Simulation summary

1. monoclinic V₃PbTl₂F₁₂ (space group C2/m, monoclinic): r2SCAN+U number of electrons in occupied 6s states per Tl atom 1.9, occupied Tl 6s band centre relative to EF -5.07 eV, number of electrons in occupied 6p states per Tl atom 0.4, occupied Tl 6p band centre relative to EF -6.10 eV, number of electrons in occupied 6s states per Pb atom 1.9, occupied Pb 6s band centre relative to EF -8.15 eV
2. monoclinic Ga₂Cu₆Pt (space group C2/c, monoclinic): DFT (r2SCAN) number of electrons in occupied 4p states per Ga atom 2.6, occupied Ga 4p band centre relative to EF -4.30 eV